With r2SCAN+DMFT at 600 K with a fixed double counting, we obtain for FeRuAl2 in Fm-3m (double counting: fixed, bands: r2scan, kelvin: 600) a magnetic ions' share of the states at the poorer edge of the gap by DMFT, taken as 0 if there is no gap or a wide band sets it of 0.00 %.

Calculations on Ca1 N2 Si1 in I4̄2d with DFT (r2SCAN) yield a mean electron effective mass of 1.33 m_e.

With hybrid DFT (HSE06), we obtain for Bi1 P5 in P2₁/m a calculated band gap with spin-orbit coupling of 0.00 eV.

Calculations on Co1 Ir2 Ta1 in I4̄m2 with MACE-MPA-0 (machine-learned potential) yield an elastic constant C44 of 176.0 GPa, a Poisson's ratio (Hill average) of 0.278, a longitudinal speed of sound in a polycrystal of 5.083 km/s, a transverse speed of sound in a polycrystal of 2.817 km/s and an elastic Debye temperature of 384.9 K.